Computed values

With r2SCAN+rVV10, we obtain for trigonal Y3O4 (P-3m1) a cell volume of 120.5 Å³ and a number of formula units Z of 1.
With r2SCAN+rVV10, we obtain for RbAuSe (Cmcm) a cell volume of 375.1 Å³, a number of formula units Z of 4 and a volume per atom of 31.26 Å³.
Calculations on Y2InGa2P5 (I4mm) with OFR2 yield a cell volume of 399.5 Å³, a number of atoms in the cell of 20 and a volume per atom of 19.98 Å³.
With PET-OMat-S (machine-learned potential), we obtain for rhombohedral Cd2SbCl (R3m) a cell volume (hexagonal axes, Z = 3) of 421.8 Å³ and a volume per atom of 35.15 Å³.
Calculations on rhombohedral Ga2MgSe2Br2 (R-3m) with r2SCAN+rVV10 yield a cell volume (hexagonal axes, Z = 3) of 534.7 Å³.
Calculations on tetragonal RhCaP (I41md) with DFT-r2SCAN yield a cell volume (12 atoms) of 228.6 Å³.
Calculations on cubic NiWTi2 (Fm-3m) with DFT-r2SCAN yield a cell volume (Z = 4) of 232.2 Å³.
Calculations on orthorhombic RhMgSr2O5 (Cmc21) with DFT-r2SCAN yield a cell volume of 459.7 Å³, a number of atoms in the cell of 36 and a volume per atom of 12.77 Å³.